First-principles data

r2SCAN+rVV10 run on ordered Sn₀.₅Ge₀.₅S (Pmc2₁, orthorhombic) finished: band gap pressure coefficient = -82.3 meV/GPa, computed volumetric deformation potential of the energy gap = 2.49 eV, computed dE_g^dir/d ln V = 4.45 eV, bulk modulus (K) = 30.2 GPa
DFT-r2SCAN run on N₄Na₂O₈Pd (Pna2₁, orthorhombic) finished: band gap pressure coefficient = -68.4 meV/GPa, computed volumetric deformation potential of the energy gap = 1.75 eV, computed dE_g^dir/d ln V = 2.46 eV, bulk modulus (K) = 25.5 GPa